Computed values

When a nitrogen substitutional on selenium adjacent to the selenium vacancy in 2H-WSe2 is calculated with hybrid DFT (HSE06), the total magnetic moment in charge state +1 is 0 μB and the total magnetic moment in charge state 0 is 1 μB. We ran hybrid DFT (HSE06) on a tin substitutional on gallium adjacent to interstitial hydrogen in β-Ga2O3 in C2/m and found that its total magnetic moment in charge state +2 is 0 μB and its total magnetic moment in charge state 0 is 0 μB. We ran hybrid DFT (HSE06) on an aluminum substitutional on hafnium adjacent to a sulfur substitutional on oxygen in monoclinic HfO2 in P2_1/c (remark: the host may rearrange around Al_Hf–S_O(+5); Al_Hf–S_O(+5) may not be converged; a level of Al_Hf–S_O may be missing) and found that its total magnetic moment in charge state +5 is 0 μB. We ran hybrid DFT (HSE06) on interstitial vanadium in diamond cubic Si in Fd-3m and found that its total magnetic moment in charge state +2 is 3 μB and its total magnetic moment in charge state +1 is 4 μB. We ran hybrid DFT (HSE06) on a phosphorus substitutional on carbon adjacent to interstitial oxygen in 4H-SiC in P6_3mc (remark: P_C–O_i(+1) is lower with its parts further apart) and found that its total magnetic moment in charge state +1 is 0 μB. When a nitrogen substitutional on oxygen adjacent to the oxygen vacancy in rutile GeO2 is calculated with hybrid DFT (HSE06), the total magnetic moment in charge state +2 is 1 μB, the total magnetic moment in charge state +1 is 0 μB and the total magnetic moment in charge state -1 is 0 μB.